- silver bismuth selenide (R-3m): r2SCAN+rVV10 distance to the convex hull 150 meV atom⁻¹, cohesive energy per atom 2.96 eV/atom, mass density 6.25 g/cc, energy of formation including the spin-orbit interaction -0.103 eV/atom; vs expt.: AgBiSe2 (P-3m1): formation enthalpy -94.1 kJ/mol (298 K, EMF); AgBiSe2 (room-temperature phase, hexagonal, P-3m1): density 7.94 g/cm³ (298 K, X-ray)
- TaIrRhZn (I-4m2): PBEsol c13 228.3 GPa, c33 359.3 GPa, c44 128.8 GPa, polarization-averaged intraband plasma energy 5.326 eV, ħω_p,ab 3.053 eV, unscreened plasma frequency along c 8.151 eV
- Sc2PdCu (P4/mmm), (100) surface, terminated by 2 Sc, with PdCu beneath: r2SCAN electron work function 3.48 eV
- CaV2Ga4 (I4/mmm): HSE06 lowest Γ-point phonon frequency excluding acoustic modes (imaginary reported as negative) 122.0 cm⁻¹
- CaCu3Co4O12 (Im-3): r2SCAN+U ⟨q_Bader⟩(Ca) 1.61 e, ⟨q_Bader⟩(Cu) 1.36 e, ⟨q_Bader⟩(Co) 1.58 e, ⟨q_Bader⟩(O) -1.00 e
- Y3Pd4In7 (C2/m): r2SCAN ⟨q_Bader⟩(Y) 1.71 e, ⟨q_Bader⟩(Pd) -1.21 e, ⟨q_Bader⟩(In) -0.04 e
- platinum(II) sulfide (P4_2/m), point defect F(S): r2SCAN with HSE06 band edges transition level ε(0/+) measured from the VBM 1.21 eV, transition level ε(0/+) measured down from the CBM 0.04 eV
- manganese borohydride (P-4n2): r2SCAN average manganese spin moment with its induced spin polarisation included 4.95 μB